Computed values

compound  symmetry  case  theory  result
SnSiO3  P2/c  -  r2SCAN, harmonic  upper bound over lower bound of the lowest forbidden phonon frequency range (DFT-r2SCAN, 1 if there is none) 1.07; zero-point energy (ZPE) calculated with r2SCAN 79.9 meV/atom; DFT (r2SCAN) vibrational entropy at T = 298 K 101.0 J/(mol K)
Sn<sub>2</sub>InTe<sub>3</sub>  P-3m1  -  r2SCAN+rVV10, harmonic  upper bound over lower bound of the lowest forbidden phonon frequency range (DFT-r2SCAN, 1 if there is none) 1; zero-point energy (ZPE) calculated with r2SCAN 14.9 meV/atom; DFT (r2SCAN) vibrational entropy at T = 298 K 298.8 J/(mol K)
AgYSb<sub>2</sub>  P4/nmm  -  r2SCAN, harmonic  upper bound over lower bound of the lowest forbidden phonon frequency range (DFT-r2SCAN, 1 if there is none) 1; zero-point energy (ZPE) calculated with r2SCAN 19.8 meV/atom; DFT (r2SCAN) vibrational entropy at T = 298 K 173.6 J/(mol K)
Ni<sub>2</sub>La<sub>3</sub>Si<sub>3</sub>  Cmcm  -  r2SCAN, harmonic  upper bound over lower bound of the lowest forbidden phonon frequency range (DFT-r2SCAN, 1 if there is none) 1.14; zero-point energy (ZPE) calculated with r2SCAN 31.5 meV/atom; DFT (r2SCAN) vibrational entropy at T = 298 K 277.6 J/(mol K); volumetric lattice heat capacity C<sub>V</sub>/V at 298 K from r2SCAN harmonic phonons 1.829 MJ/(m³·K)
TiGeO4  Cmmm  element: Ti  r2SCAN, harmonic  upper bound over lower bound of the lowest forbidden phonon frequency range (DFT-r2SCAN, 1 if there is none) 1; zero-point energy (ZPE) calculated with r2SCAN 77.6 meV/atom; DFT (r2SCAN) vibrational entropy at T = 298 K 88.8 J/(mol K); mean vibration frequency of titanium atoms with the r²SCAN meta-GGA 305 1/cm; r²SCAN average force constant of titanium 338 N/m; RMS displacement of Ti along one axis at 0 K (r2SCAN) 0.0394 Å
V<sub>4</sub>SnO<sub>12</sub>  C2  -  r2SCAN+rVV10, harmonic  upper bound over lower bound of the lowest forbidden phonon frequency range (DFT-r2SCAN, 1 if there is none) 1.08; zero-point energy (ZPE) calculated with r2SCAN 77.2 meV/atom; DFT (r2SCAN) vibrational entropy at T = 298 K 348 J/(mol K)
Ga<sub>5</sub>Be<sub>2</sub>Ti<sub>8</sub>Hf<sub>12</sub>Sb<sub>9</sub>  P-62m  element: Sb  r2SCAN+rVV10, harmonic  upper bound over lower bound of the lowest forbidden phonon frequency range (DFT-r2SCAN, 1 if there is none) 1.63; zero-point energy (ZPE) calculated with r2SCAN 33.5 meV/atom; DFT (r2SCAN) vibrational entropy at T = 298 K 1184 J/(mol K); mean vibration frequency of antimony atoms with the r²SCAN meta-GGA 151 1/cm; r²SCAN average force constant of antimony 181 N/m; RMS displacement of Sb along one axis at 0 K (r2SCAN) 0.0326 Å
Sb<sub>8</sub>Se<sub>3</sub>  R-3m  -  r2SCAN+D4, harmonic  upper bound over lower bound of the lowest forbidden phonon frequency range (DFT-r2SCAN, 1 if there is none) 1; zero-point energy (ZPE) calculated with r2SCAN 19.0 meV/atom; DFT (r2SCAN) vibrational entropy at T = 298 K 504 J/(mol K)
Ni<sub>2</sub>Si  P-62m  -  r2SCAN, harmonic  upper bound over lower bound of the lowest forbidden phonon frequency range (DFT-r2SCAN, 1 if there is none) 1.06; zero-point energy (ZPE) calculated with r2SCAN 45.1 meV/atom; DFT (r2SCAN) vibrational entropy at T = 298 K 75.0 J/(mol K)
KI<sub>3</sub>  Pnma  element: K  r2SCAN, harmonic  upper bound over lower bound of the lowest forbidden phonon frequency range (DFT-r2SCAN, 1 if there is none) 1.07; zero-point energy (ZPE) calculated with r2SCAN 12.3 meV/atom; DFT (r2SCAN) vibrational entropy at T = 298 K 229.2 J/(mol K); mean vibration frequency of potassium atoms with the r²SCAN meta-GGA 67 1/cm; r²SCAN average force constant of potassium 11 N/m; RMS displacement of K along one axis at 0 K (r2SCAN) 0.0855 Å
Th<sub>5</sub>CdSe<sub>4</sub>  I4/m  -  r2SCAN+rVV10, harmonic  upper bound over lower bound of the lowest forbidden phonon frequency range (DFT-r2SCAN, 1 if there is none) 1.18; zero-point energy (ZPE) calculated with r2SCAN 21.8 meV/atom; DFT (r2SCAN) vibrational entropy at T = 298 K 429 J/(mol K)
Mn<sub>2</sub>Ca<sub>2</sub>As<sub>2</sub>O  C2/m  -  harmonic phonons (r2SCAN, with PBEsol+U's Born charges)  upper bound over lower bound of the lowest forbidden phonon frequency range (DFT-r2SCAN, 1 if there is none) 1.88; zero-point energy (ZPE) calculated with r2SCAN 34.1 meV/atom; DFT (r2SCAN) vibrational entropy at T = 298 K 227.5 J/(mol K); r2SCAN harmonic phonon heat capacity at 298 K 161.7 J/(mol K)
Mo<sub>3</sub>Cr<sub>3</sub>N<sub>5</sub>  Cm  -  r2SCAN, harmonic  upper bound over lower bound of the lowest forbidden phonon frequency range (DFT-r2SCAN, 1 if there is none) 1; zero-point energy (ZPE) calculated with r2SCAN 69.3 meV/atom; DFT (r2SCAN) vibrational entropy at T = 298 K 182 J/(mol K)
BaIn2O4  Fd-3m  -  r2SCAN, harmonic  upper bound over lower bound of the lowest forbidden phonon frequency range (DFT-r2SCAN, 1 if there is none) 1.05; zero-point energy (ZPE) calculated with r2SCAN 51.7 meV/atom; DFT (r2SCAN) vibrational entropy at T = 298 K 174.3 J/(mol K)
ZnTi<sub>3</sub>C<sub>2</sub>  P6<sub>3</sub>/mmc  element: Zn, at: M  r2SCAN, harmonic  upper bound over lower bound of the lowest forbidden phonon frequency range (DFT-r2SCAN, 1 if there is none) 1.37; zero-point energy (ZPE) calculated with r2SCAN 67.3 meV/atom; DFT (r2SCAN) vibrational entropy at T = 298 K 117.0 J/(mol K); lowest phonon frequency at the M point (r2SCAN, negative if imaginary) 80 1/cm; mean vibration frequency of zinc atoms with the r²SCAN meta-GGA 104 1/cm; r²SCAN average force constant of zinc 50 N/m
Nb3Be2Si2  Immm  -  r2SCAN, harmonic  upper bound over lower bound of the lowest forbidden phonon frequency range (DFT-r2SCAN, 1 if there is none) 1.35; zero-point energy (ZPE) calculated with r2SCAN 65.4 meV/atom; DFT (r2SCAN) vibrational entropy at T = 298 K 130.9 J/(mol K)
GaTlSe<sub>2</sub>  I4/mcm  -  r2SCAN+rVV10, harmonic  upper bound over lower bound of the lowest forbidden phonon frequency range (DFT-r2SCAN, 1 if there is none) 1.08; zero-point energy (ZPE) calculated with r2SCAN 22.5 meV/atom; DFT (r2SCAN) vibrational entropy at T = 298 K 182.0 J/(mol K)
YLi<sub>4</sub>As<sub>2</sub>  R-3m  -  r2SCAN, harmonic  upper bound over lower bound of the lowest forbidden phonon frequency range (DFT-r2SCAN, 1 if there is none) 1.14; zero-point energy (ZPE) calculated with r2SCAN 48.0 meV/atom; DFT (r2SCAN) vibrational entropy at T = 298 K 176.4 J/(mol K)
Ga<sub>3</sub>Mn<sub>2</sub>  P4/m  -  r2SCAN, harmonic  upper bound over lower bound of the lowest forbidden phonon frequency range (DFT-r2SCAN, 1 if there is none) 1; zero-point energy (ZPE) calculated with r2SCAN 29.5 meV/atom; DFT (r2SCAN) vibrational entropy at T = 298 K 168.0 J/(mol K)
V<sub>2</sub>Ti<sub>2</sub>O<sub>7</sub>  P-1  -  harmonic phonons (r2SCAN, with PBEsol+U's Born charges)  upper bound over lower bound of the lowest forbidden phonon frequency range (DFT-r2SCAN, 1 if there is none) 1; zero-point energy (ZPE) calculated with r2SCAN 70.7 meV/atom; DFT (r2SCAN) vibrational entropy at T = 298 K 177 J/(mol K); r2SCAN harmonic phonon heat capacity at 298 K 206 J/(mol K)
PaLaO<sub>4</sub>  I4<sub>1</sub>/amd  -  r2SCAN, harmonic  upper bound over lower bound of the lowest forbidden phonon frequency range (DFT-r2SCAN, 1 if there is none) 1.03; zero-point energy (ZPE) calculated with r2SCAN 56.4 meV/atom; DFT (r2SCAN) vibrational entropy at T = 298 K 133.2 J/(mol K)
Sr3Ta6Si4O26  P-62m  -  r2SCAN, harmonic  upper bound over lower bound of the lowest forbidden phonon frequency range (DFT-r2SCAN, 1 if there is none) 1.09; zero-point energy (ZPE) calculated with r2SCAN 75.6 meV/atom; DFT (r2SCAN) vibrational entropy at T = 298 K 796 J/(mol K)
Si<sub>3</sub>As<sub>4</sub>  C2/m  -  r2SCAN, harmonic  upper bound over lower bound of the lowest forbidden phonon frequency range (DFT-r2SCAN, 1 if there is none) 1.09; zero-point energy (ZPE) calculated with r2SCAN 44.9 meV/atom; DFT (r2SCAN) vibrational entropy at T = 298 K 197.4 J/(mol K)
BiSc<sub>2</sub>O  P4/nmm  -  r2SCAN+rVV10, harmonic  upper bound over lower bound of the lowest forbidden phonon frequency range (DFT-r2SCAN, 1 if there is none) 1.03; zero-point energy (ZPE) calculated with r2SCAN 41.0 meV/atom; DFT (r2SCAN) vibrational entropy at T = 298 K 119.2 J/(mol K)